{"formula": "Cu2BaP4", "sg": "No. 70", "case": "(133) face, terminated by CuP2 over P", "xc": "r2SCAN", "direction-averaged surface stress (tensile positive) [N/m]": 0.3}
{"formula": "ordered Hg0.4Cd0.6Se0.2S0.8", "sg": "No. 119", "case": "(100) face, terminated by Hg2Cd3SeS4 over Hg2Cd3SeS4", "xc": "r2SCAN+rVV10", "direction-averaged surface stress (tensile positive) [N/m]": 0.2}
{"formula": "AlZnLa2", "sg": "No. 123", "case": "(001) face, terminated by a half layer of Zn over La", "xc": "r2SCAN", "direction-averaged surface stress (tensile positive) [N/m]": 0.5}
{"formula": "Heusler AlHfCu2", "case": "(100) face, terminated by a half layer of Cu over HfAl", "xc": "r2SCAN", "direction-averaged surface stress (tensile positive) [N/m]": 2.2}
{"formula": "Zr2Mg", "sg": "No. 166", "case": "(01-12) face, terminated by a half layer of Mg over Zr", "xc": "r2SCAN", "direction-averaged surface stress (tensile positive) [N/m]": 0.7}
{"formula": "In4AgMg5", "sg": "No. 123", "case": "(001) face, terminated by a half layer of Mg over In, Mg, In, Mg and Ag", "xc": "r2SCAN", "direction-averaged surface stress (tensile positive) [N/m]": -0.7}
{"formula": "MgBa2O3", "sg": "No. 15", "case": "(10-1) face, terminated by BaMg over BaO2", "xc": "r2SCAN", "direction-averaged surface stress (tensile positive) [N/m]": 0.5}
{"formula": "pyrite-type MnSe2", "case": "(100) face, terminated by Se over Mn", "xc": "r2SCAN", "direction-averaged surface stress (tensile positive) [N/m]": 1.1}
{"formula": "ScAgS2", "sg": "No. 164", "case": "(10-12) face, terminated by S over AgSc", "xc": "r2SCAN", "direction-averaged surface stress (tensile positive) [N/m]": 0.0}
{"formula": "CoFe7", "sg": "No. 71", "case": "(013) face, terminated by a half layer of Fe over Fe, Fe, Fe and Co", "xc": "r2SCAN", "direction-averaged surface stress (tensile positive) [N/m]": 2.2}
{"formula": "Ga3Nd5", "sg": "No. 140", "case": "(101) face, terminated by a half layer of Nd over Nd and Ga", "xc": "r2SCAN", "direction-averaged surface stress (tensile positive) [N/m]": 0.8}
{"formula": "Pt3Co8", "sg": "No. 12", "case": "(31-2) face, terminated by Pt3Co8 over Pt3Co8", "xc": "r2SCAN", "direction-averaged surface stress (tensile positive) [N/m]": 2.3}
{"formula": "WCoPb2O6", "sg": "No. 12", "case": "(10-1) face, terminated by 2 O over O", "xc": "r2SCAN+U", "direction-averaged surface stress (tensile positive) [N/m]": 0.1}
{"formula": "WTa", "sg": "No. 12", "case": "(001) face, terminated by a half layer of Ta over Ta and W", "xc": "r2SCAN", "direction-averaged surface stress (tensile positive) [N/m]": 3.0}
{"formula": "Ca2SeS", "sg": "R-3m", "case": "(10-14) surface, ending in Ca2SeS over Ca2SeS", "xc": "r2SCAN", "direction-averaged surface stress (tensile positive) [N/m]": 1.1}
{"formula": "IrCs2Cl6", "sg": "No. 225", "case": "(331) face, terminated by 2 Cl over CsCl", "xc": "r2SCAN+rVV10", "direction-averaged surface stress (tensile positive) [N/m]": 0.1}